DFT results

With r²SCAN+rVV10, we obtain for a (0001)-oriented surface of IrSiSr₂ in R3m, rhombohedral an E_surf of 0.42 J/m^2. With r2SCAN, we obtain for a (010)-oriented surface of LiP₃Si₂ in Cmc2₁, orthorhombic an E_surf of 0.67 J/m^2.